Computed values

Calculations on the H_{i} defect in tetragonal bismuth trioxide (Bi2O3) in P-421c, #114 (at the chemical potential limit most favorable to the defect) with r2SCAN with HSE06 band edges yield an E_form (E_F at midgap) of -0.46 eV.